[G0W0 from r²SCAN] V2O5 [Pnma]: calculated min. direct gap (G0W0, incl. SOC) = 3.94 eV, calculated direct QP gap minus fundamental QP gap (G_0W_0, SOC included) = 0.16 eV